Compound	Functional	Remark	Effective workfunction Φ_eff [eV]
a-HfSiO₄–AgOs interface	r2SCAN	a learned potential made the glass; this method failed a lab check: effective work function on HfO₂	4.171
a-ZrO₂–Re₃Ir interface	r2SCAN	a learned potential made the glass; this method failed a lab check: effective work function on HfO₂	4.381